Calculated properties

Crystal; Method; Result
1L-HfSe2/1L-MoSi2N4; r²SCAN+rVV10; "interfacial binding energy (E_b) 16.63 meV Å⁻²; interlayer distance 3.37 Å; interfacial dipole shift 0.121 eV"
1L-PdS2/1L-PtS2; r²SCAN+rVV10; "interfacial binding energy (E_b) 15.8 meV Å⁻²; interlayer distance 3.18 Å; interfacial dipole shift -0.128 eV"
MoTe2 on ZnPS3; r²SCAN+rVV10; "interfacial binding energy (E_b) 15.3 meV Å⁻²; interlayer distance 3.69 Å"
1L-SnS2/1L-WS2; r²SCAN+rVV10; "interfacial binding energy (E_b) 15.00 meV Å⁻²; interlayer distance 3.40 Å; interfacial dipole shift -0.008 eV"
1L-BiClTe/1L-GaS; r²SCAN+rVV10; "interfacial binding energy (E_b) 11.70 meV Å⁻²; interlayer distance 3.609 Å; interfacial dipole shift 0.023 eV"
SnSe2 on WSe2; r²SCAN+rVV10; "interfacial binding energy (E_b) 14.98 meV Å⁻²; interlayer distance 3.557 Å; interfacial dipole shift 0.047 eV"
GaS on phosphorene; r²SCAN+rVV10; "interfacial binding energy (E_b) 15.18 meV Å⁻²; interlayer distance 3.511 Å; interfacial dipole shift -0.059 eV"
1L-MoSe2/1L-HfS2; r²SCAN+rVV10; "interfacial binding energy (E_b) 15.5 meV Å⁻²; interlayer distance 3.45 Å; interfacial dipole shift -0.0502 eV"
WSi2N4 on PtSeS; r²SCAN+rVV10; "interfacial binding energy (E_b) 17.8 meV Å⁻²; interlayer distance 3.30 Å; interfacial dipole shift -0.175 eV"
PtSeTe on PtSeS; r²SCAN+rVV10; "interfacial binding energy (E_b) 15.71 meV Å⁻²; interlayer distance 3.475 Å; interfacial dipole shift -0.407 eV"